First-principles data

Compound; Space group; Case; Method; Result
NbGe2; P6222; -; r2SCAN; "vibrational entropy (50 K) 5.1 J/(mol K); vibrational entropy (100 K) 25.8 J/(mol K); vibrational entropy (200 K) 64.5 J/(mol K); vibrational entropy (298 K) 91.8 J/(mol K); vibrational entropy (600 K) 142.2 J/(mol K); vibrational entropy (1000 K) 180.0 J/(mol K)"
Ag2NiBr6; P2_1/c; -; r2SCAN+U+rVV10; "energy above hull 46 meV/atom; states at Fermi level 0.38 per eV per atom; unenhanced Sommerfeld coefficient 8.10 mJ/(mol K²); density 5.34 g/cm³"
TiRh5Si; P4/mmm; -; r2SCAN; "energy above hull 70 meV/atom; cohesive energy 5.86 eV/atom; states at Fermi level 0.69 per eV per atom; unenhanced Sommerfeld coefficient 11.34 mJ/(mol K²); density 9.86 g/cm³"
pseudobrookite cobalt dititanate (CoTi2O5); -; -; a learned potential, quasi-harmonic to first order, at constant pressure, without any electrons' part, on a structure that the potential relaxed and DFT didn't; heat capacity at constant pressure at 300 K by a learned potential 150.4 J/(mol K)
molybdenum diphosphide (MoP2); C2/m; -; PBEsol+DMFT; electronic heat capacity coefficient γ 1.776 mJ/(mol K²)
GeHfO3; R3m; -; PET-OMAD-S (machine-learned potential); "lowest optical phonon at the zone centre (negative if imaginary) 159.7 cm⁻¹; mean linear thermal expansion coefficient at 300 K 2.436 10⁻⁶/K; mean Grüneisen parameter at 300 K 0.348; heat capacity at constant pressure at 300 K 101.10 J/(mol K); entropy at 298.15 K 116.70 J/(mol K)"
BaGeV2O8; P-3; -; r2SCAN; "isochoric heat capacity (50 K) 42 J/(mol K); isochoric heat capacity (100 K) 98 J/(mol K); isochoric heat capacity (200 K) 175 J/(mol K); isochoric heat capacity (298 K) 217 J/(mol K); isochoric heat capacity (600 K) 270 J/(mol K); isochoric heat capacity (1000 K) 288 J/(mol K)"
ZnMn10N8; C2/m; -; r2SCAN; "energy above hull 75 meV/atom; cohesive energy 4.27 eV/atom; states at Fermi level 0.35 per eV per atom; unenhanced Sommerfeld coefficient 15.4 mJ/(mol K²); density 6.17 g/cm³"
ZrRuSi; P4/nmm; -; PBEsol+DMFT; electronic heat capacity coefficient γ 3.492 mJ/(mol K²)
Sc2CoGaGe; C2/m; on the lattice of Sc2CoSiGe; PBEsol+DMFT; electronic heat capacity coefficient γ 9.195 mJ/(mol K²)
LaYRuPd; F-43m; (110)-oriented surface, 4.9 Å slab; PBEsol+DMFT; electronic heat capacity coefficient γ 4.396 mJ/(mol K²)
MoPtSi; Pnma; -; r2SCAN; "energy above hull 71 meV/atom; cohesive energy 5.83 eV/atom; states at Fermi level 0.41 per eV per atom; unenhanced Sommerfeld coefficient 2.91 mJ/(mol K²); density 12.24 g/cm³; formation energy with spin-orbit coupling -0.490 eV/atom"